Simulation summary

- NiAu4Zn5 (space group P4/mmm): r²SCAN density of states at the Fermi energy including spin-orbit interaction 0.30 per eV per atom
- trigonal As₂Bi₂HfTi₃ (space group P3m1): r²SCAN density of states at the Fermi energy including spin-orbit interaction 0.35 per eV per atom
- tetragonal NdSbTe (space group P4/nmm): r2SCAN+rVV10 density of states at the Fermi energy including spin-orbit interaction 0.17 per eV per atom
- Hf4AuC3 (space group P63/mmc): r²SCAN density of states at the Fermi energy including spin-orbit interaction 0.41 per eV per atom
- tetragonal Ge₄LaPt₄Y (space group P4mm): r²SCAN density of states at the Fermi energy including spin-orbit interaction 0.50 per eV per atom
- tetragonal Ir₅Sc₃Si₂ (space group P4/mbm): r²SCAN density of states at the Fermi energy including spin-orbit interaction 0.26 per eV per atom, cohesive energy with SOC 6.35 eV/atom
- orthorhombic Bi₃SbTi₂ (space group Fmm2): r²SCAN density of states at the Fermi energy including spin-orbit interaction 0.33 per eV per atom
- rhombohedral Au₂Cu₂Hf (space group R3̄m): r²SCAN density of states at the Fermi energy including spin-orbit interaction 0.46 per eV per atom
- rhombohedral AgAu₄SiZn₂ (space group R3̄m): r²SCAN density of states at the Fermi energy including spin-orbit interaction 0.27 per eV per atom
- hexagonal Au₆Ba₂La (space group P6/mmm): r²SCAN density of states at the Fermi energy including spin-orbit interaction 0.58 per eV per atom
- cubic tantalum (space group Im3̄m): r²SCAN density of states at the Fermi energy including spin-orbit interaction 1.26 per eV per atom, cohesive energy with SOC 7.51 eV/atom [experimental value: cohesive energy 186.9 kcal/mol (heat of atomization)]
- WMnIr6 (space group P4/mmm): r²SCAN density of states at the Fermi energy including spin-orbit interaction 0.61 per eV per atom, cohesive energy with SOC 6.48 eV/atom
- monoclinic Pd₃Pt₄Zn₂ (space group C2/m): r²SCAN density of states at the Fermi energy including spin-orbit interaction 0.78 per eV per atom
- monoclinic C₄Hf₈N₃ (space group C2/m): r²SCAN density of states at the Fermi energy including spin-orbit interaction 0.21 per eV per atom, cohesive energy with SOC 7.61 eV/atom
- monoclinic Ga₂InPt₈ (space group C2/m): r²SCAN density of states at the Fermi energy including spin-orbit interaction 0.56 per eV per atom
- tetragonal AgAu₂Ti (space group P4/mmm): r²SCAN density of states at the Fermi energy including spin-orbit interaction 0.55 per eV per atom
- trigonal NbTa₄Zr (space group P3̄m1): r²SCAN density of states at the Fermi energy including spin-orbit interaction 1.43 per eV per atom, cohesive energy with SOC 6.91 eV/atom
- orthorhombic AlHf₂Si₂ (space group Immm): r²SCAN density of states at the Fermi energy including spin-orbit interaction 0.38 per eV per atom, cohesive energy with SOC 5.66 eV/atom
- rhombohedral SiTeY₂ (space group R3̄m): r2SCAN+rVV10 density of states at the Fermi energy including spin-orbit interaction 0.12 per eV per atom
- monoclinic Ga₈Pt₃Sr₃ (space group C2/m): r²SCAN density of states at the Fermi energy including spin-orbit interaction 0.31 per eV per atom
- tetragonal Ba₂InSn₇ (space group P4̄m2): r²SCAN density of states at the Fermi energy including spin-orbit interaction 0.42 per eV per atom
- V4MoSn (space group Cmmm): r²SCAN density of states at the Fermi energy including spin-orbit interaction 0.80 per eV per atom
- LaPt7Sb2P2 (space group I4/mmm): r²SCAN density of states at the Fermi energy including spin-orbit interaction 0.36 per eV per atom
- orthorhombic HfIr₂Si (space group Cmcm): r²SCAN density of states at the Fermi energy including spin-orbit interaction 0.61 per eV per atom, cohesive energy with SOC 6.85 eV/atom